With r2SCAN+rVV10, we obtain for YSb<sub>2</sub> [C2/m, monoclinic] an interband imaginary permittivity ε″ at 0.5 eV of 43, an interband imaginary permittivity ε″ at 0.75 eV of 27, an interband imaginary permittivity ε″ at 1 eV of 24, an interband imaginary permittivity ε″ at 1.25 eV of 19, an interband imaginary permittivity ε″ at 1.5 eV of 15 and an interband imaginary permittivity ε″ at 2 eV of 12.

Calculations on Ti<sub>4</sub>Zn<sub>3</sub> [P6/mmm, hexagonal] with r2SCAN yield an interband imaginary permittivity ε″ at 3 eV of 10 and an interband imaginary permittivity ε″ at 5 eV of 6.5.

With r2SCAN, we obtain for Mg<sub>2</sub>Ti [P-3m1, trigonal] an interband imaginary permittivity ε″ at 3 eV of 9.0 and an interband imaginary permittivity ε″ at 5 eV of 2.4.

Calculations on CaScIn<sub>4</sub>O<sub>8</sub> [R3m, rhombohedral] with r2SCAN yield an interband imaginary permittivity ε″ at 0.5 eV of 0.00, an interband imaginary permittivity ε″ at 0.75 eV of 0.00, an interband imaginary permittivity ε″ at 1 eV of 0.17, an interband imaginary permittivity ε″ at 1.25 eV of 4.1, an interband imaginary permittivity ε″ at 1.5 eV of 2.9 and an interband imaginary permittivity ε″ at 2 eV of 0.44.

Calculations on Hf<sub>2</sub>GeN [P6<sub>3</sub>/mmc, hexagonal] with r2SCAN yield an interband imaginary permittivity ε″ at 3 eV of 14 and an interband imaginary permittivity ε″ at 5 eV of 6.8.

With r2SCAN, we obtain for Sr<sub>4</sub>CaAl<sub>9</sub> [R-3m, rhombohedral] an interband imaginary permittivity ε″ at 0.5 eV of 35, an interband imaginary permittivity ε″ at 0.75 eV of 40, an interband imaginary permittivity ε″ at 1 eV of 37, an interband imaginary permittivity ε″ at 1.25 eV of 32, an interband imaginary permittivity ε″ at 1.5 eV of 21 and an interband imaginary permittivity ε″ at 2 eV of 21.

Calculations on ScTiNi [Pnma, orthorhombic] with r2SCAN yield an interband imaginary permittivity ε″ at 0.5 eV of 42, an interband imaginary permittivity ε″ at 0.75 eV of 31, an interband imaginary permittivity ε″ at 1 eV of 30, an interband imaginary permittivity ε″ at 1.25 eV of 31, an interband imaginary permittivity ε″ at 1.5 eV of 26 and an interband imaginary permittivity ε″ at 2 eV of 17.

With r2SCAN, we obtain for LaCo<sub>2</sub>Al [P6<sub>3</sub>/mmc, hexagonal] an interband imaginary permittivity ε″ at 3 eV of 13 and an interband imaginary permittivity ε″ at 5 eV of 5.9.

With r2SCAN, we obtain for Ti<sub>2</sub>Ge [I4/mcm, tetragonal] an interband imaginary permittivity ε″ at 0.5 eV of 38, an interband imaginary permittivity ε″ at 0.75 eV of 35, an interband imaginary permittivity ε″ at 1 eV of 32, an interband imaginary permittivity ε″ at 1.25 eV of 26, an interband imaginary permittivity ε″ at 1.5 eV of 22 and an interband imaginary permittivity ε″ at 2 eV of 22.

With r2SCAN, we obtain for RhZn<sub>2</sub>Ga [P6<sub>3</sub>/mmc, hexagonal] an interband imaginary permittivity ε″ at 3 eV of 11 and an interband imaginary permittivity ε″ at 5 eV of 7.2.

With r2SCAN, we obtain for Hf<sub>2</sub>Fe<sub>3</sub>Ir [P6<sub>3</sub>/mmc, hexagonal] an interband imaginary permittivity ε″ at 0.5 eV of 54, an interband imaginary permittivity ε″ at 0.75 eV of 66, an interband imaginary permittivity ε″ at 1 eV of 53, an interband imaginary permittivity ε″ at 1.25 eV of 46, an interband imaginary permittivity ε″ at 1.5 eV of 38 and an interband imaginary permittivity ε″ at 2 eV of 28.

With r2SCAN, we obtain for Hf<sub>2</sub>Zr<sub>3</sub>Al [Pmc2<sub>1</sub>, orthorhombic] an interband imaginary permittivity ε″ at 0.5 eV of 59, an interband imaginary permittivity ε″ at 0.75 eV of 52, an interband imaginary permittivity ε″ at 1 eV of 46, an interband imaginary permittivity ε″ at 1.25 eV of 42, an interband imaginary permittivity ε″ at 1.5 eV of 35 and an interband imaginary permittivity ε″ at 2 eV of 26.